{"formula": "CuGaSeTe", "sg": "I212121", "xc": "PET-MAD-S 1.6 (machine-learned potential)", "volume of the unit cell [Å³]": 393.2, "number of formula units Z": 4}
{"formula": "CoPd2NiSi4", "sg": "Pm", "xc": "PBEsol", "cell volume V (8 atoms) [Å³]": 104.8}